## Y2In3NpTe6 (space group C2/m)
r2SCAN+rVV10 results
E_coh: 4.11 eV/atom
theoretical density: 6.24 g/cc
energy of formation including the spin-orbit interaction: -1.040 eV/atom

## La3AgO (space group Cmcm, orthorhombic)
r2SCAN+rVV10 results
E_coh: 5.06 eV/atom
theoretical density: 7.11 g/cc

## Na2LiNpI6 (space group R3, rhombohedral)
r2SCAN+rVV10 results
E_coh: 3.15 eV/atom
theoretical density: 4.71 g/cc
energy of formation including the spin-orbit interaction: -1.358 eV/atom

## LiCePo2 (space group R-3m, rhombohedral)
r2SCAN+rVV10 results
E_coh: 3.96 eV/atom
theoretical density: 7.14 g/cc
energy of formation including the spin-orbit interaction: -1.153 eV/atom

## Na3Ca2NpSe6 (space group C2/m, monoclinic)
r2SCAN+rVV10 results
E_coh: 4.11 eV/atom
theoretical density: 4.67 g/cc
energy of formation including the spin-orbit interaction: -1.702 eV/atom

## RaCe2FeS5 (space group I4/mcm, tetragonal)
r²SCAN results
E_coh: 5.22 eV/atom
theoretical density: 5.50 g/cc

## Cs4Y3NpTe8 (space group R-3m)
r2SCAN+rVV10 results
E_coh: 4.18 eV/atom
theoretical density: 5.41 g/cc
energy of formation including the spin-orbit interaction: -1.592 eV/atom

## ordered LiBa0.5Ca0.5As (space group P-3m1, trigonal)
AFQMC results
E_coh: 3.301 eV/atom